Calculations on CrK<sub>2</sub>RbO<sub>4</sub> [Fmm2, No. 42] with r2SCAN+U yield a unit cell volume (32 atoms) of 586.9 Å³.
With r2SCAN+rVV10, we obtain for CsAsF<sub>6</sub> [R-3, No. 148] a volume of the unit cell (hexagonal axes, Z = 3) of 385.4 Å³.